Q: What does HSE give for CuBiZrS4 in Imma?
A: The volume of the unit cell (Z = 4) is 631.7 Å³.

Task: estimate the SevenNet-0 (machine-learned potential) result for CoRh3 in Cmmm (remark: doubtful: it relaxed to a cell whose proportions differ from the given one's by over 8%).
Answer: volume of the unit cell (Z = 2) 107.3 Å³

Q: What does WC give for Cs2TlRhF6 in Fm-3m, No. 225?
A: The volume of the unit cell is 754.4 Å³ and the number of formula units Z is 4.

Q: What does r2SCAN+rVV10 give for Fe2Pd2Ni5 in C2/m, No. 12?
A: The unit-cell volume is 212.2 Å³, the number of atoms in the cell is 18 and the volume per atom is 11.79 Å³.

Q: What does PBEsol+D3(BJ) give for KLaS2 in R-3m?
A: The volume of the conventional unit cell (hexagonal axes) is 325.8 Å³ and the number of formula units Z is 3.

Task: estimate the r2SCAN+rVV10 result for Pd2NiRu5 in I4/mmm, No. 139.
Answer: unit cell volume 214.1 Å³ and number of formula units Z 2

Task: estimate the rev-vdW-DF2 result for NbW2ReS8 in Pmm2, No. 25.
Answer: unit cell volume 214.5 Å³ and number of formula units Z 1

Q: What does r2SCAN+SOC give for Ti4PtZn in P4/mmm?
A: The cell volume V (Z = 1) is 95.86 Å³.